Within r²SCAN+rVV10, CuInGeSe$_{4}$ in No. 82 is found to have a cell volume V of 351.5 Å³ and a number of atoms in the cell of 14.

WMoC$_{2}$ (tungsten molybdenum carbide) in No. 44 was studied in SevenNet-0 (machine-learned potential), where its cell volume V equals 84.25 Å³ and its number of formula units Z equals 2.

Ti3NbAl4 in C2 was studied in BEEF-vdW, where its cell volume V (Z = 2) equals 263.5 Å³.

Within DFT (PBE), CaCu5 in F-43m is found to have a cell volume V of 358.2 Å³ and a number of atoms in the cell of 24.

Within r²SCAN+U, Mn$_{2}$FeF$_{6}$ (manganese iron fluoride) in No. 136 is found to have a cell volume V (18 atoms) of 231.8 Å³.

Within vdW-DF2, the Zr-In-Ga compound ZrIn$_{2}$Ga in No. 139 is found to have a cell volume V of 188.1 Å³ and a number of formula units Z of 2.

Within DFT (r2SCAN), NiAl3 in Pmmm is found to have a cell volume V (Z = 1) of 54.98 Å³.

Within DFT (r2SCAN), Hf$_{3}$O (hafnium oxide) in No. 155 is found to have a cell volume V (hexagonal axes, Z = 12) of 815.0 Å³.